First-principles data

We ran DFT (r2SCAN) on monoclinic MgPt2Si2 (C2/m, no. 12) and found that its elastic constant C44 is 36.3 GPa, its elastic constant C55 is 41.2 GPa, its elastic constant C66 is 77.5 GPa, its elastic constant C15 is -1.3 GPa, its elastic constant C25 is -2.2 GPa and its elastic constant C35 is -6.4 GPa.

When tetragonal SrZrO3 (P4mm, no. 99) is calculated with DFT (r2SCAN), the elastic constant C11 is 306 GPa, the elastic constant C12 is 84.6 GPa, the elastic constant C13 is 92.9 GPa, the elastic constant C33 is 223 GPa, the elastic constant C44 is 49.7 GPa and the elastic constant C66 is 80.4 GPa.

When orthorhombic V5GaC2 (Immm, no. 71) is calculated with DFT (r2SCAN), the elastic constant C44 is 100 GPa, the elastic constant C55 is 141 GPa and the elastic constant C66 is 76.6 GPa.

When Y2MnGe2 (C2/m) is calculated with DFT (r2SCAN), the elastic constant C44 is 69.2 GPa, the elastic constant C55 is 58.1 GPa, the elastic constant C66 is 73.3 GPa, the elastic constant C15 is -7.9 GPa, the elastic constant C25 is -0.2 GPa and the elastic constant C35 is 2.2 GPa.

We ran DFT (r2SCAN) on tetragonal Pd7BiTe2 (I4/mmm, no. 139) and found that its elastic constant C11 is 159 GPa, its elastic constant C12 is 86.4 GPa, its elastic constant C13 is 118 GPa, its elastic constant C33 is 143 GPa, its elastic constant C44 is 34.1 GPa and its elastic constant C66 is 5.7 GPa.

When monoclinic MgMnPt4Ga2 (C2/m, no. 12) is calculated with DFT (r2SCAN) (remark: elastically unstable), the elastic constant C46 is -35.7 GPa.

When orthorhombic Ag3VO4 (Pmn2_1, no. 31) is calculated with DFT (r2SCAN) (remark: elastically unstable), the elastic constant C11 is 87.2 GPa, the elastic constant C12 is 59.9 GPa, the elastic constant C13 is 57.9 GPa, the elastic constant C22 is 66.0 GPa, the elastic constant C23 is 51.5 GPa and the elastic constant C33 is 67.7 GPa.

When triclinic C20H20Cl2CoN4O10 (P-1, no. 2) is calculated with r2SCAN+rVV10, the elastic constant C11 is 25.3 GPa, the elastic constant C12 is 11.5 GPa, the elastic constant C13 is 16.6 GPa, the elastic constant C22 is 29.1 GPa, the elastic constant C23 is 30.1 GPa and the elastic constant C33 is 62.8 GPa.

When rhombohedral SrCu (R-3m, no. 166) is calculated with r2SCAN+rVV10, the elastic constant C11 is 57.0 GPa, the elastic constant C12 is 22.5 GPa, the elastic constant C13 is 12.3 GPa, the elastic constant C33 is 36.4 GPa, the elastic constant C44 is 6.9 GPa and the elastic constant C14 is 2.6 GPa.

When tetragonal Pr3Si2 (P4/mbm, no. 127) is calculated with DFT (r2SCAN), the elastic constant C11 is 123 GPa, the elastic constant C12 is 44.5 GPa, the elastic constant C13 is 39.4 GPa, the elastic constant C33 is 97.4 GPa, the elastic constant C44 is 45.9 GPa and the elastic constant C66 is 29.5 GPa.

When AgInAl4Te8 (C2) is calculated with r2SCAN+rVV10 and r2SCAN, the elastic constant C44 is 26.0 GPa, the elastic constant C55 is 13.2 GPa, the elastic constant C66 is 26.5 GPa, the elastic constant C15 is 0.6 GPa, the elastic constant C25 is 0.1 GPa and the elastic constant C35 is -0.5 GPa.

We ran DFT (r2SCAN) on MoRh2Zn (P4/mmm) and found that its elastic constant C11 is 418 GPa, its elastic constant C12 is 122 GPa, its elastic constant C13 is 182 GPa, its elastic constant C33 is 299 GPa, its elastic constant C44 is 143 GPa and its elastic constant C66 is 91.9 GPa.